We ran DFT (r2SCAN) on Au1 Fe1 Hf2 (P4/mmm) and found that its bulk modulus is 149 GPa.

When scheelite-type CaMoO4 (I41/a) is calculated with DFT (r2SCAN), the highest phonon at Γ with LO-TO splitting is 916 cm⁻¹.

We ran DFT (PBEsol) on Ag5 Sn2 (P-1) and found that its volume is 18.7 Å³ per atom.

When F4 Np1 O2 Tl2 (C2/m) is calculated with r²SCAN+U, the nearest neighbours (Np–O) is 1.79 Å, the nearest neighbours (Np–F) is 2.19 Å and the nearest neighbours (Tl–F) is 2.72 Å.

When Gd1 O1 Si1 (R-3m) is calculated with AM05+U+SOC, the largest spin moment on one atom is 6.825 μB and the largest orbital moment on one atom, in size is 0.009 μB.

When Br5 In2 V1 (Fmm2) is calculated with r²SCAN+U+rVV10, the electron mass (along a) is 21 m_e and the electron mass (along c) is 49 m_e.

We ran hybrid DFT (HSE06) on LiNbO3-type MgTiO$_{3}$ (R3c) and found that its theoretical widest gap near the Fermi level is 5.039 eV and its theoretical gap between filled and empty levels is 5.039 eV. Experiment gives MgTiO3 (geikielite, R-3) a band gap of 3.7 eV.

We ran DFT (r2SCAN) on Cs1 Se3 Sn1 (P-1) and found that its energy of formation is -0.82 eV per atom.

We ran r²SCAN+rVV10 shifted to the HSE06 gap on Sc(SeH)Se (Pmn21) and found that its refractive index at long wavelengths is 2.53, its electronic permittivity is 6.38, its refractive index at 589 nm is 2.83, its birefringence at long wavelengths is 0.290, its birefringence at 589 nm is 0.564 and its onset of direct absorption at 1 per μm is 2.37 eV.

We ran hybrid DFT (HSE06) on ReBrCl6 (C2/c) and found that its theoretical band gap is 1.21 eV.

We ran DFT (r2SCAN) on Ni3 Pt2 (R-3m) and found that its density of states within about 0.4 eV of the Fermi level is 0.946 states/eV per atom, its spin polarisation near the Fermi level is -64.28 % and its largest spin moment on one atom is 0.952 μB.

We ran r²SCAN shifted to the HSE06 gap on Ac2 O5 Tc1 (I4/m) and found that its refractive index at 589 nm (across c) is 2.64 and its refractive index at 589 nm (along c) is 2.57.

When Ca3 N1 Sb1 (P6$_{3}$/mmc) is calculated with DFT (r2SCAN), the theoretical band gap is 1.00 eV.

When Ag6 Sb1 Zn1 (P4/mmm) is calculated with DFT (r2SCAN), the states at the Fermi level per eV per atom of its element (Ag 4d) is 0.049, the states at the Fermi level per eV per atom of its element (Zn 3d) is 0.004, the states at the Fermi level per eV per atom of its element (Sb 5s) is 0.058 and the states at the Fermi level per eV per atom of its element (Sb 5p) is 0.65.

When holes in Sr6ZrO8 (Fm-3m) is calculated with HSE06 + spin-orbit coupling, the Seebeck coefficient at 900 K (doping 1e+18 per cm³) is 889 μV/K, the Seebeck coefficient at 900 K (doping 1e+19 per cm³) is 691 μV/K, the Seebeck coefficient at 900 K (doping 1e+20 per cm³) is 493 μV/K and the Seebeck coefficient at 900 K (doping 1e+21 per cm³) is 296 μV/K.

We ran DFT (r2SCAN) on ScNi2B2C (I4/mmm) and found that its unscreened plasma energy of free electrons is 4.56 eV, its sunlight absorbed by an opaque piece is 46 %, its daylight through a 10 nm film is 27 % and its mean interband ε2 from 800 to 2500 nm is 19.